Computed values

Ag2ZnGeSe4 (space group I-4) was studied in r²SCAN, where its highest mode slope equals 5.8 cm-1/GPa, its highest mode Gruneisen parameter equals 1.25, its least Gruneisen parameter of modes from 50 cm-1 equals -0.1 and its bulk modulus equals 56 GPa.
scandium monotelluride (space group P63/mmc) was studied in r²SCAN, where its highest mode slope equals 6.7 cm-1/GPa, its highest mode Gruneisen parameter equals 2.09, its least Gruneisen parameter of modes from 50 cm-1 equals 1.4 and its bulk modulus equals 68 GPa.